MgSn$_{2}$P$_{2}$ (R-3m) by DFT-HSE06 => unit cell volume (hexagonal axes, 15 atoms) 333.9 Å³, volume per atom 22.26 Å³
CrFeSn$_{4}$ (I422) by DFT-r2SCAN => unit cell volume 241.7 Å³, number of atoms in the cell 12
As2FeAlSe6 (R3m) by DFT-PBEsol => unit cell volume (hexagonal axes) 743.8 Å³, number of formula units Z 3, volume per atom 24.79 Å³
Bi3SbV4O16 (P2) by DFT-r2SCAN => unit cell volume 318.9 Å³, number of atoms in the cell 24, volume per atom 13.29 Å³